Compound, Space group, Functional, Result
Hf₅Zr, "P6̄2m, #189", r2SCAN, reflectance (450 nm) 57 %; reflectance (550 nm) 58 %; reflectance (633 nm) 56 %; reflectance (650 nm) 55 %
Sc₅NiRu₄, "P4/mmm, #123", r2SCAN, nearest neighbours (Sc–Ru) 2.71 Å; nearest neighbours (Sc–Ni) 2.76 Å